Simulation summary

PET-OMAD-S (machine-learned potential) gives scheelite-type calcium molybdate (I41/a) a cell volume V (24 atoms) of 306.2 Å³.
SCAN0 predicts that ordered In0.25Al0.5Ga0.25As0.25Sb0.75 (Pm) has a cell volume V (8 atoms) of 226.0 Å³ and a volume per atom of 28.24 Å³.
rev-vdW-DF2 gives BN (boron nitride) (P-6m2) a cell volume V (4 atoms) of 35.49 Å³.
PET-MAD-S 1.6+D3(BJ) (machine-learned potential) gives ordered In0.75Ga0.25Te0.25Se0.75 (Cm) a cell volume V of 470.1 Å³ and a number of atoms in the cell of 16.